Simulation summary

- rhombohedral Ta3MoSe6 (tantalum molybdenum selenide) (space group No. 146): PET-OMAD-S (machine-learned potential) cell volume (hexagonal axes, 30 atoms) 584.8 Å³
- monoclinic InSe (space group C2/m): DFT-LDA cell volume 197.4 Å³, number of atoms in the cell 8